First-principles data

Crystal & Symmetry & System & Functional & Result \\
\hline
BeCrEr$_3$S$_7$ & No. 173 & calculated at 300 K & r2SCAN & force from third-order IFCs as % of that from second-order IFCs at classical thermal displacements 17; four-phonon share of heat-carrying phonon scattering in per cent 7; coherence contribution to lattice thermal conductivity in percent 13 \\
Pd$_{14}$TaZr & No. 123 & - & r2SCAN & mean Zr Bader volume 11.9 Å³; mean Ta Bader volume 12.7 Å³; mean Pd Bader volume 15.7 Å³ \\
rhombohedral CaGa$_2$As$_2$(10-14)/tetragonal PbTiO$_3$(100) stack & - & - & r2SCAN+rVV10 & separation work 1.15 J/m²; minimum atom–atom distance between film and substrate 2.11 Å; dipole potential step across the interface 0.24 eV \\
K2AmF6 & Immm & - & r2SCAN & distance to the convex hull 0.0 meV/atom; cohesive energy per atom 4.45 eV/atom; density ρ 4.80 g cm⁻³; formation energy E$_f$ calculated with spin–orbit coupling (SOC) -3.463 eV/atom \\
TiW7 & Im-3m & - & PBEsol+SOC & bulk resistivity at room temperature 6.2 μΩ cm \\
GeHfPt & No. 186 & - & r2SCAN & density ρ 13.96 g cm⁻³; avg. NN distance r$_{NN}$ 2.617 Å; unit cell dimension a 4.278 Å; lattice constant c 6.699 Å; shortest Pt nearest-neighbor distance 2.570 Å \\
α-Ti$_3$AlC$_2$(0001)/orthorhombic BaPd(010) stack & - & - & r2SCAN+rVV10 & separation work 1.78 J/m²; minimum atom–atom distance between film and substrate 2.46 Å; contact potential difference V$_{CPD}$ 2.66 eV \\
C4H15NO12Si5 & P21 & - & r2SCAN+rVV10 & valence-band density-of-states effective mass 15 m_0; effective density of states in the valence band at 300 K 1.4e+21 per cm³; energy spacing of the two uppermost valence bands 0.00 eV \\